Calculated properties

| Compound | Space group | Functional | Result |
|---|---|---|---|
| orthorhombic NiCoY | Imma | r²SCAN | maximum local magnetic moment 1.56 μB; magnetization 0.00 T; absolute value of the spin polarization at EF 0.00 %; energy gain of the FM state over the most stable alternative spin configuration -13 meV per magnetic atom |
| Sr7Cu16ZnO24 | Pmm2 | r²SCAN+U | maximum local magnetic moment 0.60 μB; magnetization 0.00 T; energy gain of the FM state over the most stable alternative spin configuration -140.7 meV per magnetic atom |